First-principles data

Cr3Si-type PtMo₃ was studied in PBEsol+DMFT, where its electronic heat capacity coefficient γ equals 11.752 mJ/(mol K²). Nb2MoCo in P4/mmm (+3.6% uniaxial strain along [001]) was studied in PBEsol+DMFT, where its electronic heat capacity coefficient γ equals 15.200 mJ/(mol K²). Within PBEsol+DMFT, monoclinic InCoSi in P2₁/m is found to have an electronic heat capacity coefficient γ of 4.872 mJ/(mol K²). Within PBEsol+DMFT, V7Co in Im-3m is found to have an electronic heat capacity coefficient γ of 32.544 mJ/(mol K²). Within PBEsol+DMFT, tetragonal MoWSc₂ in P4mm is found to have an electronic heat capacity coefficient γ of 6.460 mJ/(mol K²). The (100) surface of LaNiGe in P4/nmm (4.2 Å film) was studied in PBEsol+DMFT, where its electronic heat capacity coefficient γ equals 11.628 mJ/(mol K²). Within PBEsol+DMFT, tetragonal CoErSi in P4/nmm is found to have an electronic heat capacity coefficient γ of 9.084 mJ/(mol K²). orthorhombic WNb₂TaO₈ in Imm2 was studied in PBEsol+DMFT, where its electronic heat capacity coefficient γ equals 17.62 mJ/(mol K²). rhombohedral PtPdBr₆ in R3̄ was studied in PBEsol+DMFT, where its electronic heat capacity coefficient γ equals 24.680 mJ/(mol K²). trigonal Al₆AgNiPt₂ in P3m1 was studied in PBEsol+DMFT, where its electronic heat capacity coefficient γ equals 4.88 mJ/(mol K²). Within PBEsol+DMFT, trigonal Pt₂Co₃Rh (101̄0) in P3̄m1 (film thickness 4.6 Å) is found to have an electronic heat capacity coefficient γ of 167.94 mJ/(mol K²). tetragonal Pt₂V in I4/mmm was studied in PBEsol+DMFT, where its electronic heat capacity coefficient γ equals 8.184 mJ/(mol K²).